{"compound": "Y2IrSn2", "space_group": "C2/m", "method": "r²SCAN", "average interband dielectric loss factor ε″ over the 800–2500 nm band": 23}
{"compound": "NiPtSb4", "space_group": "P2/m, No. 10", "method": "r²SCAN", "average interband dielectric loss factor ε″ over the 800–2500 nm band": 21}
{"compound": "Pd4Au3Bi", "space_group": "I4/mmm, No. 139", "method": "r²SCAN", "average interband dielectric loss factor ε″ over the 800–2500 nm band": 42}
{"compound": "RbBi2", "space_group": "Fd-3m, No. 227", "method": "r²SCAN+rVV10", "average interband dielectric loss factor ε″ over the 800–2500 nm band": 34}
{"compound": "Y6Zn5Sn", "space_group": "Cmmm", "method": "r²SCAN", "average interband dielectric loss factor ε″ over the 800–2500 nm band": 18}
{"compound": "Ba2Pd6SnSi", "space_group": "C2/m, No. 12", "method": "r²SCAN", "average interband dielectric loss factor ε″ over the 800–2500 nm band": 20}
{"compound": "ScCu5Al7", "space_group": "Imm2, No. 44", "method": "r²SCAN", "average interband dielectric loss factor ε″ over the 800–2500 nm band": 42}
{"compound": "Fe2NiAu", "space_group": "P4/mmm, No. 123", "method": "r²SCAN", "average interband dielectric loss factor ε″ over the 800–2500 nm band": 22}
{"compound": "CoRuAlSi", "space_group": "Pmmm", "method": "r²SCAN", "average interband dielectric loss factor ε″ over the 800–2500 nm band": 21}
{"compound": "ZrTa5Ru6", "space_group": "P2/m", "method": "r²SCAN", "average interband dielectric loss factor ε″ over the 800–2500 nm band": 34}
{"compound": "Sr2Mg3ZnSn4", "space_group": "P-4m2, No. 115", "method": "r²SCAN", "average interband dielectric loss factor ε″ over the 800–2500 nm band": 10}
{"compound": "Ni2BeSi2", "space_group": "P-3m1, No. 164", "method": "r²SCAN", "average interband dielectric loss factor ε″ over the 800–2500 nm band": 14}
{"compound": "TiV2Mo5", "space_group": "I4/mmm, No. 139", "method": "r²SCAN", "average interband dielectric loss factor ε″ over the 800–2500 nm band": 39}
{"compound": "HfNiAl2", "space_group": "Cmcm", "method": "r²SCAN", "average interband dielectric loss factor ε″ over the 800–2500 nm band": 29}
{"compound": "ErFe4Al8", "space_group": "I4/mmm, No. 139", "method": "r²SCAN", "average interband dielectric loss factor ε″ over the 800–2500 nm band": 33}
{"compound": "Ba2AuGa4Al3", "space_group": "P-4m2, No. 115", "method": "r²SCAN", "average interband dielectric loss factor ε″ over the 800–2500 nm band": 30}